HSE06 with spin–orbit coupling run on ordered Cd₀.₂Zn₀.₈O (I4̄m2, no. 119), hole carriers finished: highest power factor over relaxation time (300 K) = 16 ×10¹⁰ W/(m K² s), highest power factor over relaxation time (600 K) = 36 ×10¹⁰ W/(m K² s), highest power factor over relaxation time (900 K) = 57 ×10¹⁰ W/(m K² s)
r²SCAN run on CMg₂NTi₄ (P3̄m1, no. 164) finished: volume = 15.0 Å³/atom
r2SCAN+rVV10 run on AgBO₄Zn₂ (010) (Pmn2₁, no. 31) finished: surface energy = 0.80 J/m2
r²SCAN run on half-Heusler TiPtGe (F-43m) (remark: signs depend on the cell's orientation) finished: electrons' part of the Pockels coefficient (r41) = 0.17 pm/V
r²SCAN run on MnPd₅S (manganese palladium sulfide) (P4/mmm, no. 123), (100)-oriented surface, top layer MnPd₂, then Pd₃S finished: work function = 4.49 eV
RPBE run on tetragonal sodium thioantimonate (P4̄2₁c, no. 114) finished: formation energy = -0.74 eV/atom
LDA run on CNNaO (Cm, no. 8), using the AgNCO cell parameters finished: electron effective mass = 0.67 m_e
r2SCAN+U run on Ag₃Cl₂F₆U (C2/m, no. 12) finished: other spins edge below the valence band top = 0.00 eV, other spins edge above the conduction band bottom = 0.06 eV